Simulation summary

formula  space group  method  result
InAg2Ce Heusler compound  -  PBEsol+D3  cell volume (Z = 4) 336.0 Å³
BaHgGa  P63/mmc  r²SCAN+rVV10  cell volume 180.2 Å³; number of atoms in the cell 6
Be3AuIr2  P4/mmm  DFT-r2SCAN  cell volume 68.76 Å³; number of atoms in the cell 6
HgCd2SnS4  I-42m  rMS-RPBEl  cell volume 453.2 Å³; number of formula units Z 2
GaMg2AgTe4  I-42m  r²SCAN+rVV10  cell volume 508.3 Å³; number of formula units Z 2
AgCe2Li3Se6  C2/m  DFT-r2SCAN  cell volume (Z = 2) 557.0 Å³
AgNiInF6  P-31c  r²SCAN+U  cell volume 260.6 Å³; number of formula units Z 2; volume per atom 14.48 Å³
BiNb2O6  C2/m  DFT-r2SCAN  cell volume 256.6 Å³; number of formula units Z 2; volume per atom 14.25 Å³
La5Co2Zn2  Cmce  DFT-r2SCAN  cell volume (Z = 4) 936.4 Å³; volume per atom 26.01 Å³
Ir8Zr  I4/mmm  GFN1-xTB (tight binding)  cell volume 298.5 Å³; number of formula units Z 2
Ti5Co4Pt  P4/mmm  DFT-PBEsol  cell volume (10 atoms) 131.6 Å³; volume per atom 13.16 Å³
CdCa5O6  C2/m  DFT-r2SCAN  cell volume (24 atoms) 326.9 Å³; volume per atom 13.62 Å³
CuHf2ZrN  P4/mmm  DFT-PBEsol  cell volume 81.80 Å³; number of atoms in the cell 5
Sn4Zn2Ba3  C2/m  SevenNet-l3i5 (machine-learned potential)  cell volume 604.7 Å³; number of atoms in the cell 18
Zn2Ga2InAlO8  Pm  DFT (LDA)  cell volume 149.2 Å³; number of formula units Z 1
CuUBa2S6  Fm-3m  DFT-PBEsol  cell volume 926.2 Å³; number of formula units Z 4